{"compound": "C₉H₃FMn₂O₆", "space_group": "No. 15", "method": "r²SCAN+rVV10", "TMF [K]": 30, "ΘCW [K]": -61, "magnon bandwidth [meV]": 3.7, "largest spin-wave velocity [km s⁻¹]": 1.4}
{"compound": "ZrZnCa₂S₅", "space_group": "No. 36", "method": "r²SCAN", "remark": "signs depend on the cell's orientation", "d15 coefficient [pC/N]": 4.1, "d24 coefficient [pC/N]": 2.2, "d31 coefficient [pC/N]": 0.4, "d32 coefficient [pC/N]": 2.4, "d33 coefficient [pC/N]": 8.4}
{"compound": "ZrAgKF₆", "space_group": "No. 149", "system": "pressurized to 20 GPa", "method": "r²SCAN", "lowest optical phonon frequency at Γ (imaginary shown as negative) [cm^-1]": -218.5, "average high-frequency dielectric constant": 2.645, "polarization-averaged long-wavelength refractive index": 1.626, "optical anisotropy Δn (ne − no)": -0.091}
{"compound": "Ni₂SrTeO₆", "space_group": "No. 146", "method": "r²SCAN+U", "max. phonon frequency [cm^-1]": 705, "highest LO phonon frequency at Γ [cm^-1]": 703, "first moment of the normalized phonon density of states [cm^-1]": 350, "Debye temperature from the mean lattice vibrational frequency [K]": 672, "largest gap in the vibrational density of states (VDOS) [cm^-1]": 54, "zero-point energy (ZPE) [meV atom⁻¹]": 65.1}
{"compound": "RhZnLaGe₂(100)", "space_group": "No. 119", "system": "6.2 Å thick layer", "method": "BEEF-vdW", "remark": "doubtful: it includes the strain energy of another functional's geometry", "γ_surf [J/m2]": 1.2}
{"compound": "VMgCuO₄", "space_group": "No. 63", "system": "valence-band holes", "method": "HSE06+SOC", "Seebeck coefficient (1e+18 cm⁻³ doping, 900 K) [uV/K]": 857, "Seebeck coefficient (1e+19 cm⁻³ doping, 900 K) [uV/K]": 658, "Seebeck coefficient (1e+20 cm⁻³ doping, 900 K) [uV/K]": 460, "Seebeck coefficient (1e+21 cm⁻³ doping, 900 K) [uV/K]": 261}
{"compound": "CaRh2GaP", "space_group": "I4mm", "method": "r²SCAN", "Ca 3d partial density of states at the Fermi level per eV per Ca atom": 0.18, "Rh 4d partial density of states at the Fermi level per eV per Rh atom": 0.28, "Ga 4s partial density of states at the Fermi level per eV per Ga atom": 0.046, "Ga 4p partial density of states at the Fermi level per eV per Ga atom": 0.17, "P 3p partial density of states at the Fermi level per eV per P atom": 0.22}
{"compound": "C10H12FNO3", "space_group": "P21", "method": "r²SCAN", "non-SOC r2SCAN band gap [eV]": 4.22}
{"compound": "Sr5Pd2In", "space_group": "I4/mcm", "system": "(001) surface, ending in half a plane of In over 2 Sr", "method": "r²SCAN", "Δz of surface In (positive away from the slab center) [angstrom]": -0.38}
{"compound": "cubic vacancy-ordered double perovskite SnRb₂I₆", "system": "valence-band holes", "method": "r²SCAN+SOC", "remark": "The undoped crystal's own electrons and holes change the coefficient by 10 μV/K or more up to 10¹⁹ per cm³ at 300 K, up to 10²⁰ at 600 K and up to 10²⁰ at 900 K, and the second set's often at heavier doping and lower temperature too. Those values, of which some even have their sign reversed, hang on the gap, and on giving electrons and holes the same relaxation time. r2SCAN usually makes a gap too narrow. HSE06 gives these bands a gap of 0.56 eV", "maximum PF/τ at 300 K with a Seebeck coefficient of at least 100 μV/K in magnitude [×10¹⁰ W/(m K² s)]": 7.4}
{"compound": "Zr₅Sc₅Sb₆", "space_group": "No. 38", "method": "r²SCAN", "Drude plasma energy ħΩ_p [eV]": 2.85, "RMS Fermi velocity [×10⁵ m/s]": 3.70, "ρ·λ [×10⁻¹⁶ Ω m²]": 24.5, "min. plasma freq. [eV]": 2.14, "largest principal value of ωp [eV]": 3.80, "best-axis ρλ [×10⁻¹⁶ Ω m²]": 15.4}
{"compound": "Ba₂SrP₂O₈", "space_group": "No. 166", "system": "conduction electrons", "method": "HSE06+SOC", "Seebeck coefficient (1e+18 cm⁻³ doping, 600 K) [uV/K]": -696, "Seebeck coefficient (1e+19 cm⁻³ doping, 600 K) [uV/K]": -498, "Seebeck coefficient (1e+20 cm⁻³ doping, 600 K) [uV/K]": -302, "Seebeck coefficient (1e+21 cm⁻³ doping, 600 K) [uV/K]": -125}
{"compound": "U₃Si", "space_group": "No. 140", "method": "r²SCAN", "U 6d partial density of states at the Fermi level per eV per U atom": 0.28, "U 5f partial density of states at the Fermi level per eV per U atom": 1.68, "Si 3p partial density of states at the Fermi level per eV per Si atom": 0.12}
{"compound": "GeSe₂", "space_group": "No. 43", "system": "wavelength: 470, thickness: 400, diameter: 20, bias: 0.8, gap: G0W0, bands: semilocal", "method": "a photodiode's simulation (drift-diffusion, with G0W0's gap and AMSET on r²SCAN's bands)", "remark": "for evenly absorbed light, since the calculation absorbs none", "photodiode cut-off frequency [GHz]": 1.57, "saturation current density J_sat [A/cm²]": 610.8}
{"compound": "W₂SrSe₆", "space_group": "No. 12", "method": "r²SCAN", "atomic volume [Å^3/atom]": 27}
{"compound": "AlScO₃", "space_group": "No. 63", "lab value": "AlScO3 (orthorhombic perovskite, Pnma): bulk modulus 232 GPa (298 K)", "method": "r²SCAN", "B0 [GPa]": 233}
{"compound": "tetragonal silver indium sulfide (110)/tetragonal AlInAs₂(112) [zincblende (110)], fit 2", "method": "r²SCAN+rVV10 with HSE06 band edges", "remark": "not checked against measurements", "Ev(AgInS₂) - Ev(AlInAs₂) [eV]": -0.81, "Ec(AgInS₂) - Ec(AlInAs₂) [eV]": -0.75}
{"compound": "Nb₂ZnBa₃O₉", "space_group": "No. 164", "method": "r²SCAN", "conduction-band Fröhlich electron–phonon coupling constant": 2.83, "electron polaron binding energy [meV]": 204, "αh": 3.54, "hole polaron binding energy [meV]": 258, "⟨ħω_LO⟩ [meV]": 69}
{"compound": "Mn₄YCaGe₄", "space_group": "No. 123", "method": "r²SCAN", "largest magnetic moment from the spin density integrated over an atomic sphere [μ_B]": 3.57, "energy difference E_non-AM − EAM between the most stable non-altermagnetic and altermagnetic orders [meV per magnetic atom]": -46}
{"compound": "Rh₂BaLiAs₂", "space_group": "No. 164", "method": "r²SCAN", "bare Drude plasma energy [eV]": 4.46, "minimum unscreened plasma energy over polarizations [eV]": 3.35, "lowest plasmon energy [eV]": 12.43, "plasmonic FOM (−Re ε/Im ε) at 633 nm": 0.03, "total solar absorptance of an opaque surface [%]": 51, "daylight transmission at 10 nm thickness [%]": 42}
{"compound": "SnAl₃Ga₂Ca₅", "space_group": "No. 187", "method": "r²SCAN", "stiffness matrix element C11 [GPa]": 89.5, "stiffness matrix element C12 [GPa]": 27.6, "stiffness matrix element C13 [GPa]": 25.1, "stiffness matrix element C33 [GPa]": 93.0, "stiffness matrix element C44 [GPa]": 28.0}
{"compound": "K2NiF4-type Ca₂GeO₄", "system": "Ge_Ca, under the most favorable growth conditions for the defect", "method": "r²SCAN with HSE06 band edges", "defect formation energy at mid-gap [eV]": 2.33}
{"compound": "UY₂Cs₂Se₆", "space_group": "No. 12", "method": "r²SCAN+rVV10", "largest magnetic moment from the spin density integrated over an atomic sphere [μ_B]": 1.98}
{"compound": "Rh₇Ru₅", "space_group": "No. 65", "method": "r²SCAN", "B0 [GPa]": 305}
{"compound": "PtNaCsAs₂", "space_group": "No. 63", "method": "r²SCAN+rVV10 shifted to the HSE06 gap", "long-wavelength index of refraction": 3.18, "high-frequency dielectric constant": 10.1, "589 nm refractive index": 4.32, "zero-frequency electronic birefringence Δn(0)": 0.694, "optical birefringence at 589 nm": 0.720, "E_onset (direct absorption, α = 1/μm) [eV]": 1.31}
{"compound": "MnSrB₂O₅", "space_group": "No. 61", "method": "r²SCAN+U", "magnitude of the Mn quadrupole coupling constant [MHz]": 15.6, "highest pure quadrupole resonance frequency of manganese [MHz]": 4.42}
{"compound": "chalcopyrite SnCdAs₂", "method": "GGA-PBEsol", "C33 [GPa]": 73.8, "C44 [GPa]": 33.0, "C66 [GPa]": 32.6}
{"compound": "Ga₂BaSi₂As₂", "space_group": "No. 166", "method": "r²SCAN+rVV10", "B0 [GPa]": 67}
{"compound": "AgCu₂Nb", "space_group": "No. 123", "method": "r²SCAN+SOC", "atomic volume [Å^3/atom]": 15}
{"compound": "CuAu-ordered Ga₀.₅Al₀.₅As", "system": "As_Ga, under the most favorable growth conditions for the defect", "method": "r²SCAN with HSE06 band edges", "defect formation energy at mid-gap [eV]": 1.35}
{"compound": "Cs2KNpCl6", "space_group": "R-3m", "method": "r²SCAN+U", "saturation magnetization [T]": 0.13}
{"compound": "Ba2Sn2Sb2As", "space_group": "C2/m", "method": "r²SCAN+rVV10", "real dielectric function ε1(633 nm)": 8.6, "ε″(633 nm)": 11}